compound  symmetry  functional  result
Ba3Au2Si4  C2/m  r²SCAN  dNN(Si–Si) 2.37 angstrom; minimum Au–Si interatomic distance 2.49 angstrom; minimum Ba–Si interatomic distance 3.49 angstrom; minimum Ba–Au interatomic distance 3.52 angstrom
magnesium metavanadate (MgV2O6)  P2_1  r²SCAN  minimum V–O interatomic distance 1.61 angstrom; minimum Mg–O interatomic distance 2.01 angstrom
V12Rh3Si  Pmmm  r²SCAN  dNN(V–V) 2.30 angstrom; minimum V–Si interatomic distance 2.60 angstrom; minimum V–Rh interatomic distance 2.62 angstrom
Ag3HfF7  Cm  r²SCAN  minimum Hf–F interatomic distance 2.03 angstrom; minimum Ag–F interatomic distance 2.28 angstrom
K2NiTiSe4  C2/c  r²SCAN+rVV10  minimum Ni–Se interatomic distance 2.36 angstrom; minimum Ti–Se interatomic distance 2.38 angstrom; minimum K–Se interatomic distance 3.46 angstrom
Ba3Ga2SnO8  P-3m1  r²SCAN  minimum Ga–O interatomic distance 1.76 angstrom; minimum Sn–O interatomic distance 2.07 angstrom; minimum Ba–O interatomic distance 2.41 angstrom
C16H18O2  Fdd2  r²SCAN+rVV10  minimum C–H interatomic distance 1.08 angstrom; minimum C–O interatomic distance 1.35 angstrom; dNN(C–C) 1.39 angstrom
Bi3AlTe6  Cmc2_1  r²SCAN+rVV10  minimum Al–Te interatomic distance 2.59 angstrom; minimum Bi–Te interatomic distance 3.12 angstrom